Compound	Space group	Method	Electron-phonon coupling λ
Ga2S	P-3m1	linear response in r2SCAN	0.85